crystal, symmetry, functional, valence spin splitting [meV], valence spin splitting coefficient α [eV Å], conduction spin splitting [meV], conduction spin splitting coefficient α [eV Å]
K2CaMgH6, Fm-3m, r2SCAN + SOC, 0.00, 0.00, 0.00, 0.00